Calculated properties

Q: What does DFT (r2SCAN) give for a (0001) film of Ta5Mo2 (about 13 Å thick ({111} on the underlying cubic axes), with W for the outermost Ta)?
A: The electron work function is 4.12 eV.

Task: estimate the DFT (r2SCAN) result for the (21-31) surface of breithauptite (NiSb) [P63/mmc] (no spin).
Answer: electron work function 4.63 eV

Task: estimate the DFT (r2SCAN) result for a (110) slab of ScIr$_{6}$SnB [#216].
Answer: electron work function 4.62 eV

Q: What does vdW-DF-cx give for a (010) slab of Ca$_{3}$Zn [#62] (14.9 Å film)?
A: The electron work function is 1.39 eV.

Q: What does DFT (r2SCAN) give for a (100) slab of Y$_{2}$Cr$_{2}$Si$_{2}$C [#12] (top layer Y, then C)?
A: The electron work function is 2.50 eV.

Task: estimate the DFT (r2SCAN) result for a (001) slab of La$_{2}$Ni$_{2}$Al [#15] (top layer Al, then La).
Answer: electron work function 3.44 eV

Task: estimate the DFT (r2SCAN) result for a (110) slab of Ti$_{8}$Al [#139] (top layer 3 Ti, then Ti$_{2}$Al).
Answer: electron work function 4.07 eV

Task: estimate the DFT (r2SCAN) result for a (10-11) slab of Zr$_{5}$Ge$_{3}$ [#193] (top layer half a layer of Zr, then Ge).
Answer: electron work function 3.43 eV

Task: estimate the DFT (r2SCAN) result for a (001) slab of Ti$_{2}$V$_{2}$Ru [#139] (top layer Ti, then Ru).
Answer: electron work function 3.72 eV

Task: estimate the DFT (r2SCAN) result for a (114) slab of Sr$_{3}$Cu$_{4}$Zn$_{4}$ [#71].
Answer: electron work function 3.06 eV

Task: estimate the DFT (r2SCAN) result for a (11-20) slab of Hf$_{3}$ZrBi$_{2}$P$_{2}$ [#156] (3.8 Å film).
Answer: electron work function 4.45 eV

Q: What does DFT (r2SCAN) give for a (210) slab of NiIr$_{3}$Si$_{2}$ [#11] (no spin)?
A: The electron work function is 5.10 eV.

Task: estimate the DFT (r2SCAN) result for the (010) surface of CaCu5Al7 [Imm2] (ending in half a plane of Al over CaCuAl3).
Answer: electron work function 4.02 eV

Q: What does DFT (r2SCAN) give for a (210) slab of inverse Heusler Fe$_{2}$CoGa?
A: The electron work function is 4.33 eV.

Task: estimate the DFT-PBEsol result for a (111) slab of VPd$_{6}$Al [#123].
Answer: electron work function 4.77 eV

Task: estimate the r2SCAN+SOC result for a (100) slab of Ta$_{2}$NbMo$_{5}$ [#139] (11.2 Å film).
Answer: electron work function 4.55 eV